{"formula": "orthorhombic Rh6Ca2SrP6", "sg": "Immm, No. 71", "xc": "r2SCAN meta-GGA", "average interband contribution to Im(ε) in the 800–2500 nm range": 32}
{"formula": "orthorhombic Sn3Nb12Ge", "sg": "Pmmm, No. 47", "xc": "r2SCAN meta-GGA", "average interband contribution to Im(ε) in the 800–2500 nm range": 45}
{"formula": "BaAu4Ge2", "sg": "C2/m", "xc": "r2SCAN meta-GGA", "average interband contribution to Im(ε) in the 800–2500 nm range": 29}
{"formula": "rhombohedral IrRhBa2", "sg": "R3m, No. 160", "xc": "r2SCAN+rVV10", "average interband contribution to Im(ε) in the 800–2500 nm range": 16}
{"formula": "tetragonal Mn5NbTi4", "sg": "P4/mmm, No. 123", "xc": "r2SCAN meta-GGA", "average interband contribution to Im(ε) in the 800–2500 nm range": 38}
{"formula": "C14 Ni3Ti2Si", "xc": "r2SCAN meta-GGA", "average interband contribution to Im(ε) in the 800–2500 nm range": 47}
{"formula": "TaRu4Ga3", "sg": "I4/mmm", "xc": "r2SCAN meta-GGA", "average interband contribution to Im(ε) in the 800–2500 nm range": 12}
{"formula": "Sc2ZrC2", "sg": "R-3m", "xc": "r2SCAN meta-GGA", "average interband contribution to Im(ε) in the 800–2500 nm range": 14}